Simulation summary

Ag$_2$SeO$_2$ in R$\bar{3}$m by DFT (r2SCAN) -> volume of the unit cell (hexagonal axes, Z = 9) 833.9 Å³
LuCu$_2$Si$_2$ in I4/mmm by DFT (PBEsol) -> volume of the unit cell 147.6 Å³, number of atoms in the cell 10, volume per atom 14.76 Å³